{"compound": "VMgO3", "space_group": "Cmcm", "method": "derived from displacements and Berry phases for the dielectric response (r2SCAN)", "ω_min of the polar optical modes [1/cm]": 159}